DFT results

- RuW7Si16O48 (space group C2): HSE06 net magnetic moment 0.00 μB/atom
- CrP₅O₁₅ (space group P2₁/m): r2SCAN+U+rVV10 net magnetic moment 0.05 μB/atom